At the PBEsol+DMFT at 600 K with a fixed double counting level, Co4CrTi3Si4 (No. 26) shows a magnetic-ion share of the DMFT DOS at the gap edge where that share is smaller (0 if gapless or if a wide band sets the gap) of 0.00 %.
At the PBEsol+DMFT at 600 K with a fixed double counting level, alpha′-CoFe shows a magnetic-ion share of the DMFT DOS at the gap edge where that share is smaller (0 if gapless or if a wide band sets the gap) of 0.00 %.